Calculated properties

Compound; Symmetry; System; Functional; Result
tetragonal CuCaSrO2Br2; I4mm; -; r2SCAN+rVV10; electron effective mass m* 1.20 m0
beta-Si3N4; P6_3/m; O_{N}-P_{Si} associate; r²SCAN; "(2+/0) transition level above the valence band 1.16 eV; (0/2−) transition level above the valence band 3.86 eV"